DFT results

Formula  Symmetry  Functional  Remark  top zone-centre optical mode [cm^-1]
NaFe2IO6  R3  SevenNet-0 (machine-learned potential)  without LO-TO splitting  630
Ga2Te3  R-3m  LDA  without LO-TO splitting  173